Calculated properties

| Formula | Space group | Method | Remark | Result |
|---|---|---|---|---|
| Zn3Al2Se6 | R3 | r²SCAN | - | mean Zn on-site force constant 100 N/m; mean Al on-site force constant 167 N/m; mean Se on-site force constant 137 N/m |
| LaCuOTe (lanthanum copper oxytelluride) | P4/nmm | GGA-PBEsol | doubtful | total (electronic + ionic) dielectric constant 20 |
| amorphous Ge6Te59Se35 | - | r2SCAN+rVV10 | a learned potential made the glass; its conductivities tend to be high | Cahill minimum lattice thermal conductivity at 300 K 0.23 W/mK; Cahill–Pohl κ_min in the high-temperature limit 0.23 W/mK; longitudinal sound velocity vl 2.11 km/s; transverse elastic wave velocity 1.11 km/s |
| KAlMo2O8 (potassium aluminum molybdate) | P-3m1 | r²SCAN | - | total (electronic + ionic) dielectric constant 7 |